Simulation summary

formula & space group & case & method & result \\
\hline
Au$_5$Si$_2$Bi$_2$ & P$\bar{1}$ & - & r2SCAN meta-GGA & unscreened Drude plasma energy 4.59 eV; minimum unscreened plasma energy over polarizations 3.74 eV; energy of the lowest plasmon mode 10.54 eV; −Re(ε)/Im(ε) at a wavelength of 633 nm 0.38; solar absorptance of an opaque sample 35 %; luminous transmittance of a 10 nm thick film 20 % \\
Cs$_2$RbSb$_2$Br$_9$ & P$\bar{3}$m1 & - & r2SCAN+rVV10 & distance to the convex hull 6 meV atom⁻¹; cohesive energy 2.85 eV atom⁻¹; crystal density 4.29 g cm⁻³; formation energy with SOC -1.316 eV atom⁻¹ \\
NaCO3 & R-3c & - & DFT (PBEsol) & lowest optical-branch frequency at the BZ center (negative for an imaginary mode) 97.02 cm⁻¹ \\
MnIr2 & Cmmm & +2.4% uniaxial strain along [010] & r2SCAN meta-GGA & mean strain normal to the load axis -0.676 % \\
CsAgCoCl$_4$ & P2$_1$/m & - & r2SCAN+U+rVV10 & effective electron mass at 20° to the ab-plane normal 5.1 m0; electron effective mass along the b axis 9.7 m0; effective mass of electrons at an angle of 20° to the crystallographic a axis 40 m0 \\
SrPd$_3$In$_2$ & P6$_3$/mmc & - & r2SCAN meta-GGA & Bader volume averaged over Sr sites 19.1 Å³; Bader volume averaged over Pd sites 22.6 Å³; Bader volume averaged over In sites 20.2 Å³ \\
Na$_2$Cu$_2$TeO$_6$ & C2/m & T = 300 K & r2SCAN meta-GGA & ω at 50% κ$_{ph}$ accumulation (100 nm grains) 86 cm⁻¹; ω at 90% κ$_{ph}$ accumulation (100 nm grains) 240 cm⁻¹ \\
cotunnite (PbCl$_2$) & Pnma & (001) surface plane, top layer Cl, then Pb & r2SCAN+rVV10 & empty surface state depth below E$_C$ 0.25 eV; azimuthally averaged tensile surface stress 0.0 N/m \\